* chromium(III) nitride (No. 194): LDA (remark: doubtful: it includes the strain energy of another functional's geometry) formation energy -1.0 eV atom⁻¹; vs experiment: CrN (γ, Fm-3m): formation enthalpy = -29 kcal/mol